{"formula": "wurtzite InN", "sg": "P63mc", "xc": "LDA", "cell volume [Å³]": 61.08, "number of formula units Z": 2, "volume per atom [Å³]": 15.27}
{"formula": "Sb4ScBi3Se6Te6", "sg": "No. 6", "xc": "PET-OMAD-S+D3(BJ) (machine-learned potential)", "cell volume (20 atoms) [Å³]": 551.9}
{"formula": "RbBa4Nb11O22", "sg": "No. 123", "xc": "r²SCAN", "cell volume [Å³]": 539.2, "number of formula units Z": 1}
{"formula": "scandium aluminate (ScAlO3)", "sg": "No. 194", "xc": "r²SCAN+rVV10", "cell volume [Å³]": 102.9, "number of formula units Z": 2, "volume per atom [Å³]": 10.29}
{"formula": "ordered InP0.4As0.6", "sg": "No. 119", "xc": "HSE06", "cell volume (20 atoms) [Å³]": 546.7}
{"formula": "Pt3Ag2", "sg": "No. 8", "xc": "r²SCAN", "cell volume [Å³]": 317.8, "number of formula units Z": 4}
{"formula": "ordered Hf0.5Ti0.5O2", "sg": "No. 60", "xc": "r²SCAN", "cell volume (24 atoms) [Å³]": 274.8}
{"formula": "La2MoFePb2", "sg": "No. 115", "xc": "SevenNet-0 (machine-learned potential)", "cell volume (Z = 1) [Å³]": 154.6, "volume per atom [Å³]": 25.77}